Calculated properties

Cu₂In (space group I4/mmm) by SOGGA11 → average DOS within approximately ±0.2 eV of the Fermi level 0.261 states/eV per atom, average Fermi velocity 11.12 10⁵ m/s
Ta₃WAl₁₂ (space group Immm) by PET-OMAD-S (machine-learned potential) → incompressibility 133 GPa
ordered Mg₀.₅Zn₀.₅Te₀.₅Se₀.₅ (space group R3m) by strained cells' levels (r²SCAN, without spin-orbit coupling) → hole deformation potential Ξh 2.8 eV
BiPoO4 (space group Cc) by r2SCAN meta-GGA → E above hull 31 meV atom⁻¹, energy of cohesion 3.70 eV/atom, mass density 8.99 g cm⁻³, spin-orbit-corrected formation energy per atom -0.868 eV/atom
Ti₂InN (space group P6₃/mmc) by r2SCAN meta-GGA → signed spin polarisation of the current (majority +, minority −) 0.00 %, minimum plasma energy ħω_p over all directions 3.22 eV, ωp (maximum over directions) 3.38 eV, ρ0λ 17.2 10⁻¹⁶ Ω m², product of bulk resistivity and mean free path along the most favourable axis 15.3 10⁻¹⁶ Ω m², highest ρλ among the transport axes 18.3 10⁻¹⁶ Ω m²
Ti₅NbRh₂ (space group I4/mmm) by r2SCAN meta-GGA → formation energy from the elements -0.43 eV/atom
Ba2FeSbO6 (space group Fm-3m), temperature: 300 by Boltzmann equation in the hybrid HSE06 (remark: without scattering by spins) → directionally averaged HSE06 κL at room temperature 6.1 W/(m K), lattice thermal conductivity along the least conductive direction at room temperature (BTE, HSE06) 6.13 W/(m K), highest-to-lowest directional ratio of lattice thermal conductivity κl at room temperature obtained by solving the BTE with HSE06 1.00
MgS (space group R3m) by r2SCAN meta-GGA → upper limit of the phonon spectrum 435 cm^-1, frequency of the uppermost LO branch as q → 0 435 cm^-1, DOS-weighted average phonon frequency ωav 248 cm^-1, equivalent Debye temperature for the first phonon frequency moment 477 K, width of the largest phonon bandgap 15 cm^-1, ZPE 46.2 meV atom⁻¹ [lab value: MgS (NaCl type, Fm-3m): zone-centre LO phonon 430 cm⁻¹]
CsBrO₃ (space group R3m), conduction electrons by HSE06 with spin–orbit coupling → peak τ-scaled power factor σS²/τ at room temperature under the constraint abs(S) ≥ 100 μV K⁻¹ 4.3 ×10¹⁰ W/(m K² s), peak τ-scaled power factor σS²/τ at 600 K under the constraint abs(S) ≥ 100 μV K⁻¹ 22 ×10¹⁰ W/(m K² s)
Sr₂MgAs₂ (space group Cmc2₁), O dopant on an As site (OAs), Wyckoff site 4a, x = 0, y = 0.17, z = 0.73 by r²SCAN+rVV10 with HSE06 band edges → ZPL position for hole capture by a center of charge 0 1.35 eV, Franck–Condon shift for hole capture at charge 0 0.44 eV, average phonon energy for hole capture in charge state 0 27 meV, lower-bound Huang-Rhys factor for capture of a hole by the defect with charge 0 16.7, classical activation barrier to radiationless hole capture at a centre of charge 0 0.46 eV, PL peak position for radiative hole capture by the 0 charge state 0.91 eV
Bi₄O₄Se₃ (space group Amm2) by r²SCAN with spin–orbit coupling (remark: The undoped crystal's own electrons and holes change the coefficient by 10 μV/K or more up to 10¹⁹ per cm³ at 600 K and up to 10¹⁹ at 900 K, and the second set's often at heavier doping and lower temperature too. Those values hang on the gap, and on giving electrons and holes the same relaxation time. r2SCAN usually makes a gap too narrow. HSE06 gives these bands a gap of 0.71 eV) → σ/τ at zero doping and T = 300 K 0.0015 ×10¹⁸ per Ω m s, σ/τ at zero doping and T = 600 K 0.15 ×10¹⁸ per Ω m s, σ/τ at zero doping and T = 900 K 0.86 ×10¹⁸ per Ω m s
CsCl3 (space group Pnma) by r²SCAN+rVV10 shifted to the HSE06 gap → direct absorption edge (α = 1 μm⁻¹) 3.95 eV, calculated absorption onset relative to the band gap 0.08 eV, direct absorption edge (α = 10 μm⁻¹) 4.62 eV, optical absorption coefficient for vertical transitions at a wavelength of 589 nm 0.00 per μm, η_max of an ideal 0.5 μm thick solar cell (direct transitions only) 0.0 %